orthorhombic perovskite GeO3Zn; r²SCANh; net magnetic moment per formula unit 0.00 μB
monoclinic CrMo2NaO8 (space group C2/c, No. 15); r²SCAN+U; magnetic moment 0.00 μB per formula unit
Pt5NiAu4 (space group P4/mmm); PBEsol+SOC (remark: another spin order may be lower); net magnetic moment 1.3 μB per formula unit
tetragonal Hg3Te4Zn (space group I-42m, No. 121); r²SCAN+rVV10; magnetic moment per formula unit 0.00 μB
TiVO4 (space group Pc); r²SCAN+U; magnetic moment 1.00 μB/formula unit
tetragonal Co2InPr2 (space group I41/amd, No. 141); r2SCAN meta-GGA (remark: 4f moments left out); net moment 1.94 μB/formula unit
tetragonal Ba2Pd (space group P4/mmm, No. 123); DFT (PBEsol); net magnetic moment 0.00 μB per formula unit
trigonal Cu2MgO6Zn3 (space group P31m, No. 157); DFT (PBEsol) (remark: another spin order may be lower); magnetic moment per formula unit 1.97 μB
rhombohedral F3Mo (space group R-3c, No. 167); r²SCAN+U; magnetic moment 0.00 μB/formula unit
Al2TeSe (space group R3m); r²SCAN+rVV10; net moment 0.00 μB/formula unit
MgAgAs-type AuScSn; r2SCAN meta-GGA; net magnetic moment 0.00 μB/formula unit
cubic FeTe (space group Fm-3m, No. 225); PBEsol+SOC (remark: not the ground state); total spin moment 2.65 μB per formula unit
triclinic Br8Co2Tl3 (space group P-1, No. 2); r²SCAN+U+rVV10; total spin moment 5.03 μB per formula unit
tetragonal Ba2O5V2 (space group P4/mmm, No. 123); r²SCAN+U; net magnetic moment 0.00 μB per formula unit
cubic CrMn2Ru (space group Fm-3m, No. 225); r²SCAN+rVV10 (remark: doubtful); net magnetic moment 10.31 μB/formula unit
orthorhombic Li2MnNbO4 (space group Imma, No. 74); DFT (PBE) (remark: another spin order may be lower); total spin moment 4.74 μB per formula unit